PBEsol+DMFT run on Zr7Cr6 (space group R-3m) finished: Sommerfeld parameter γ = 48.30 mJ/(mol K²)
PBEsol+DMFT run on FeAlSi2 (space group Cmcm), +4.5% [001] uniaxial strain finished: Sommerfeld parameter γ = 4.936 mJ/(mol K²)
PBEsol+DMFT run on Sr3Ru2O7 (space group I4/mmm), +2% biaxial strain in the (110) plane finished: Sommerfeld parameter γ = 55.14 mJ/(mol K²) [experimental value: unstrained Sr3Ru2O7 (Ccce): Sommerfeld coefficient = 220 mJ/(mol K²) (zero magnetic field, low-temperature C/T)]
PBEsol+DMFT run on FeSnAl (space group I4mm) finished: Sommerfeld parameter γ = 32.34 mJ/(mol K²)
PBEsol+DMFT run on Mn13CoIr2 (space group P4/mmm) finished: Sommerfeld parameter γ = 118.54 mJ/(mol K²)
PBEsol+DMFT run on Au5NiBi (space group P4/mmm) (remark: doubtful: differences from other cells or methods may come from unequal k-meshes, smearings or other settings) finished: Sommerfeld parameter γ = 13.713 mJ/(mol K²)
PBEsol+DMFT run on V3Cr3Sb2 (space group R32) finished: Sommerfeld parameter γ = 22.168 mJ/(mol K²)
PBEsol+DMFT run on La2Ir3NiP4 (space group P-4m2), +2.4% shear strain between [110] and [001] (remark: doubtful: the cells may differ in a second way, such as a distortion that only some of them made, so their differences needn't come from the stated change) finished: Sommerfeld parameter γ = 13.06 mJ/(mol K²)
PBEsol+DMFT run on PtNi2CuRu4 (space group P4mm) finished: Sommerfeld parameter γ = 28.824 mJ/(mol K²)
PBEsol+DMFT run on Zr6MnIn2 (space group P-62m) finished: Sommerfeld parameter γ = 18.297 mJ/(mol K²)
PBEsol+DMFT run on WTiSiC3(11-20) surface (space group P3m1), 6.3 Å slab finished: Sommerfeld parameter γ = 6.492 mJ/(mol K²)
PBEsol+DMFT run on Co5Te8 (space group C2/m) finished: Sommerfeld parameter γ = 26.35 mJ/(mol K²)
PBEsol+DMFT run on Ir5Cu (space group P4/mmm) finished: Sommerfeld parameter γ = 12.810 mJ/(mol K²)
PBEsol+DMFT run on V2Pd3Pt3 (space group Fmmm) finished: Sommerfeld parameter γ = 93.60 mJ/(mol K²)
PBEsol+DMFT run on HfZr3Ti4Mn4Ru4 (space group P-43m) finished: Sommerfeld parameter γ = 48.56 mJ/(mol K²)
PBEsol+DMFT run on AgNi3Sn3 (space group Cm) finished: Sommerfeld parameter γ = 8.386 mJ/(mol K²)